Gd2O2Se (P63/mmc) was studied in r²SCAN, where its energy above hull equals 5 meV/atom, its cohesive energy equals 6.58 eV/atom and its density equals 7.81 g/cm³. Within r²SCAN+rVV10, KCuSnCl6 (P-31c) is found to have an energy above hull of 49 meV/atom, a cohesive energy of 3.15 eV/atom, a density of 2.98 g/cm³ and a formation energy with spin-orbit coupling of -1.324 eV/atom. AgInAs2O7 (C2/c, No. 15) was studied in r²SCAN, where its energy above hull equals 0.0 meV/atom, its cohesive energy equals 4.15 eV/atom and its density equals 5.38 g/cm³. AuScSnS3 (Cmcm) was studied in r²SCAN, where its energy above hull equals 39 meV/atom, its cohesive energy equals 4.34 eV/atom, its density equals 5.64 g/cm³ and its formation energy with spin-orbit coupling equals -1.074 eV/atom. GdSeAt (Pmmn, No. 59) was studied in r²SCAN+rVV10, where its energy above hull equals 7 meV/atom, its density equals 6.57 g/cm³ and its formation energy with spin-orbit coupling equals -1.716 eV/atom. Within r²SCAN, K2Ir(NH3)Cl5 (Pnma) is found to have an energy above hull of 0.0 meV/atom, a cohesive energy of 3.46 eV/atom, a density of 3.20 g/cm³ and a formation energy with spin-orbit coupling of -1.207 eV/atom. Within r²SCAN+rVV10, RbLuMnS3 (Cmcm, No. 63) is found to have an energy above hull of 4 meV/atom, a cohesive energy of 4.80 eV/atom and a density of 4.59 g/cm³. BaP6N12H4 (Fmm2) was studied in r²SCAN, where its energy above hull equals 0.0 meV/atom, its cohesive energy equals 4.56 eV/atom and its density equals 3.19 g/cm³.